r²SCAN+U+rVV10 run on C6H20CoN2O12 in P-1 finished: energy above hull (E_hull) = 42 meV atom⁻¹, density ρ = 1.87 g cm⁻³
r²SCAN+rVV10 run on indium sulfide bromide in P21/c, No. 14 finished: hole density-of-states effective mass = 2.5 m₀, hole effective density of states (Nv) at 300 K = 9.7e+19 cm⁻³, ΔE(VB1–VB2) = 0.05 eV
r²SCAN run on CsGaBP2O8(OH) in P21/c, No. 14 finished: main component Vzz of the EFG tensor at Cs = 5.78 ×10²¹ V/m², EFG asymmetry (Cs) = 0.78, Cs quadrupolar coupling magnitude = 0.479 MHz, highest NQR transition frequency for Cs = 0.096 MHz, main component Vzz of the EFG tensor at Ga = -2.19 ×10²¹ V/m², EFG asymmetry (Ga) = 0.65
SOGGA run on copper aluminum diselenide in P42/m, No. 84, (001) biaxial strain, ε∥ = +2.25%, ε⊥ = 0 finished: minimum optical phonon frequency ω_min at the Γ point (imaginary modes negative) = 45.16 1/cm
r²SCAN+rVV10 run on Ni-Rh-Bi compound NiRhBi6 in C2/m, No. 12 finished: main component Vzz of the EFG tensor at Ni = -1.02 ×10²¹ V/m², EFG asymmetry (Ni) = 0.59, Ni quadrupolar coupling magnitude = 3.99 MHz, highest NQR transition frequency for Ni = 2.11 MHz, main component Vzz of the EFG tensor at Rh = -1.21 ×10²¹ V/m², EFG asymmetry (Rh) = 0.53
r²SCAN with HSE06 band edges run on In2S3 in R-3c, interstitial H finished: (+/0) defect level above the top of the valence band = 1.39 eV, (+/0) defect level below the bottom of the conduction band = 0.00 eV
r²SCAN run on titanium tantalum gallium carbide (Ti2TaGaC2) in P63/mmc, No. 194 finished: Ta quadrupolar coupling magnitude = 443 MHz, highest NQR transition frequency for Ta = 94.9 MHz, main component Vzz of the EFG tensor at Ga = -14.7 ×10²¹ V/m², EFG asymmetry (Ga) = 0.00, Ga quadrupolar coupling magnitude = 60.6 MHz, highest NQR transition frequency for Ga = 30.3 MHz
r²SCAN with HSE06 band edges run on Ca3AlP3 in Pnma, Si on Al's site, in the growth that favours it most (remark: further charges may be stable) finished: formation energy with the Fermi level at midgap = 0.50 eV